Simulation summary

Q: What does r2SCAN + spin-orbit coupling give for tetragonal silver(II) oxide?
A: The magnitude of the valence-band spin splitting is 0.00 meV, the valence-band spin-splitting strength α_v is 0.00 eV Å, the spin splitting of the conduction band is 0.00 meV and the linear spin-splitting coefficient of the conduction band is 0.00 eV Å.

Task: estimate the r²SCAN result for RuGe in Pm-3m.
Answer: electronic density of states at the Fermi level N(E_F) 0.18 per eV per atom

Task: estimate the r²SCAN result for Cu6ZrWS8 in F-43m, cubic.
Answer: highest electromechanical coupling k² in the thickness-shear mode 1.3 %, maximum effective transverse piezoelectric coefficient e_31,f 0.17 C m⁻² and highest figure of merit for piezoelectric energy harvesting 0.47 GPa

Task: estimate the r²SCAN result for Zr3Ni2RhAl3 in P-62m.
Answer: occupation n_4d per Zr atom 3.0, centroid of the occupied Zr 4d PDOS (E_F = 0) -2.26 eV, occupation n_3d per Ni atom 8.8, centroid of the occupied Ni 3d PDOS (E_F = 0) -2.34 eV, occupation n_4d per Rh atom 8.5 and centroid of the occupied Rh 4d PDOS (E_F = 0) -3.09 eV

Task: estimate the r2SCAN+SOC result for a substitutional aluminum impurity at the vanadium site in L10 VIr in P4/mmm, tetragonal (substitution level 1/16).
Answer: DOS near E_F (about ±0.4 eV) 0.993 states/eV per atom

Q: What does r²SCAN give for La2Ge in P-62m?
A: The ΔE_f is -0.74 eV/atom.

Q: What does r²SCAN give for CsAcMo2O8 in P-3m1, trigonal?
A: The ΔE(VB1–VB2) is 0.00 eV.

Q: What does r2SCAN+rVV10 give for amorphous indium tin silicon oxide (In0.4Sn0.34Si0.26O1.8) (remark: a learned potential made the glass)?
A: The isochoric specific heat capacity from harmonic phonons at 100 K is 0.174 J/(g K), the isochoric specific heat capacity from harmonic phonons at 150 K is 0.257 J/(g K), the isochoric specific heat capacity from harmonic phonons at 200 K is 0.322 J/(g K), the isochoric specific heat capacity from harmonic phonons at 250 K is 0.373 J/(g K), the isochoric specific heat capacity from harmonic phonons at 300 K is 0.411 J/(g K) and the isochoric specific heat capacity from harmonic phonons at 400 K is 0.464 J/(g K).

Q: What does r2SCAN+U+rVV10 give for Tl2SnVBr6 in P21/c, monoclinic?
A: The Bader volume averaged over Tl sites is 30.9 Å^3, the Bader volume averaged over Sn sites is 22.8 Å^3, the Bader volume averaged over V sites is 12.5 Å^3 and the Bader volume averaged over Br sites is 35.3 Å^3.

Task: estimate the r²SCAN result for FeNiIr2 in I-4m2, tetragonal.
Answer: electronic density of states at the Fermi level N(E_F) 0.76 per eV per atom

Q: What does r2SCAN+DMFT at 600 K with a fixed double counting give for CoRuS4 in P21/c, monoclinic (double counting: fixed, bands: r2scan, kelvin: 600)?
A: The relative DMFT spectral weight of the magnetic ions at the poorer gap edge (taken as 0 for no gap or a gap set by a wide band) is 0.00 %.

Task: estimate the r2SCAN+rVV10 result for P63/mmc Zr(0001) on P63/mmc MoS2(0001) (remark: this method failed a lab check: work of separation).
Answer: W_sep 2.68 J m-2

Q: What does r²SCAN give for Ir-193 Moessbauer spectrometry of Hf2IrSi2 in Immm, orthorhombic?
A: The Ir IS vs. Ir metal is 0.32 mm/s.

Task: estimate the r2SCAN+U+rVV10 result for rubidium cobalt trichloride in P63/mmc, hexagonal.
Answer: shortest Co–Cl distance 2.45 Å and shortest Rb–Cl distance 3.48 Å

Q: What does r²SCAN give for CaIrAs in P213, cubic?
A: The electronic density of states at the Fermi level N(E_F) is 0.20 per eV per atom.

Q: What does r²SCAN give for Hf2TiNi4As4 in Pm?
A: The electronic density of states N(E_F) with SO coupling is 0.16 per eV per atom.

Task: estimate the r²SCAN result for a self-localized hole in chalcopyrite copper aluminum disulfide (remark: no self-trapped carrier was found).
Answer: trapping energy 0.00 eV

Task: estimate the PET-OMat-S+D3(BJ) (machine-learned potential) result for GaCl in Cmcm (+0.8% uniaxial strain along [001]) (remark: doubtful: it relaxed to a cell whose proportions differ from the given one's by over 8%).
Answer: mean atomic volume 26.5 Å³ per atom

Q: What does r²SCAN give for MgF2 in Pbcn (at 600 K)?
A: The a-axis lattice thermal conductivity is 5.7 W/mK, the phonon thermal conductivity along b is 6.7 W/mK and the c-axis phonon thermal conductivity k_ph is 8.1 W/mK.

Task: estimate the PBEsol result for Ni4Au2CuAgPb8 in C2/m, monoclinic (2 GPa).
Answer: mean atomic volume 20.3 Å³ per atom

Q: What does r²SCAN give for Au3Pd2 in Immm, orthorhombic?
A: The ΔE_f is -0.11 eV/atom.

Q: What does r²SCAN give for Ba2ScO3Cl in P4/nmm?
A: The distance to the convex hull is 0.0 meV per atom, the cohesive energy per atom is 5.87 eV/atom and the crystal density is 5.10 g/cm3.

Q: What does r2SCAN+rVV10 shifted to the HSE06 gap give for C10H10Cl2N2Si in P-1, triclinic?
A: The direct absorption edge (α = 1 μm⁻¹) is 3.69 eV, the calculated optical absorption onset relative to E_g is 0.12 eV, the direct absorption edge (α = 10 μm⁻¹) is 3.97 eV, the direct optical absorption coefficient α at λ = 589 nm is 0.00 per μm and the ideal solar cell efficiency η (thickness L = 0.5 μm, direct absorption) is 0.6 %.

Task: estimate the HSE06 result for the magnesium vacancy in BaCaMgSbP in Cmc21, orthorhombic (remark: further charges may be stable).
Answer: ε(3+/2+) − E_v 0.09 eV, E_c − ε(3+/2+) 1.21 eV, ε(2+/2-) − E_v 0.20 eV and E_c − ε(2+/2-) 1.10 eV

Q: What does r²SCAN give for BaMg3(P2O7)2 in P21/c, monoclinic (calculated at 600 K)?
A: The phonon thermal conductivity in the a direction inside one 100 nm grain is 1.7 W/mK, the κ_L along b in a single 100 nm grain is 1.4 W/mK and the lattice thermal conductivity along the c axis within a single 100 nm grain is 1.7 W/mK.

Q: What does r²SCAN give for Au2ZnBi in P21/m, monoclinic?
A: The Au 5d projected DOS at the Fermi level (states/eV per Au atom) is 0.071, the Zn 3d projected DOS at the Fermi level (states/eV per Zn atom) is 0.006, the Bi 6s projected DOS at the Fermi level (states/eV per Bi atom) is 0.020 and the Bi 6p projected DOS at the Fermi level (states/eV per Bi atom) is 0.51.

Task: estimate the HSE06 result for Ca2AlWO6 in P21/c, monoclinic.
Answer: magnitude of the largest W magnetic moment within atomic spheres 0.42 μ_B

Task: estimate the r²SCAN result for PbSi7C2Ge6 in Imm2 (+0.8% uniaxial strain along [001]).
Answer: min. optical phonon freq. at Γ (imag. as negative) 35.32 cm-1

Q: What does r²SCAN give for Zr4Ni3Al16 in P4/mmm?
A: The spectral position of the reflectivity minimum is 390 nm and the reflectance at the local minimum of the reflection spectrum is 48 %.

Q: What does r2SCAN+rVV10 shifted to the HSE06 gap give for Cs3LaCl6 in C2/c?
A: The n_∞ is 1.65, the optical dielectric constant is 2.71, the optical constant n at 589 nm is 1.67, the zero-frequency electronic birefringence Δn(0) is 0.011, the double refraction for 589 nm light is 0.012 and the Abbe's number is 47.

Task: estimate the LDA result for Zn4SeTe3 in R3m.
Answer: hole effective mass m_h* harmonically averaged over directions 0.183 m_0

Q: What does HSE06 give for Sr2FeZrO6 in P4/mmm, tetragonal?
A: The calculated bandgap E_g for a single spin orientation is 2.23 eV.